{"formula": "CuFe₂Pd₉", "sg": "#123", "xc": "r²SCAN+SOC", "magnetic anisotropy energy density [MJ/m³]": -0.33, "E_MCA [meV per magnetic atom]": -0.17, "spin contribution to the magnetization [T]": 0.65}
{"formula": "inverse weberite ZnFeF₅·2H₂O", "xc": "r²SCAN+SOC", "magnetic anisotropy energy density [MJ/m³]": 0.0036, "E_MCA [meV per magnetic atom]": 0.0029}
{"formula": "Mn3Pt", "sg": "I4/mmm", "xc": "r²SCAN+SOC", "magnetic anisotropy energy density [MJ/m³]": 6.46, "E_MCA [meV per magnetic atom]": 0.78}
{"formula": "Cr₃Mn", "sg": "#123", "xc": "r²SCAN+SOC", "magnetic anisotropy energy density [MJ/m³]": -0.056, "E_MCA [meV per magnetic atom]": -0.0047, "spin contribution to the magnetization [T]": 0.19}
{"formula": "Au₆CrPd", "sg": "#123", "xc": "r²SCAN+SOC", "magnetic anisotropy energy density [MJ/m³]": 0.61, "E_MCA [meV per magnetic atom]": 0.52}
{"formula": "Fe₄Hf₃Nb", "sg": "#123", "xc": "r²SCAN+SOC", "magnetic anisotropy energy density [MJ/m³]": 1.00, "E_MCA [meV per magnetic atom]": 0.19}
{"formula": "Co₂La₂Sn", "sg": "#15", "xc": "r²SCAN+SOC", "magnetic anisotropy energy density [MJ/m³]": 0.19}
{"formula": "GaMn₄Ta₃", "sg": "#123", "xc": "r²SCAN+SOC", "magnetic anisotropy energy density [MJ/m³]": -3.84, "E_MCA [meV per magnetic atom]": -1.4, "spin contribution to the magnetization [T]": 0.58}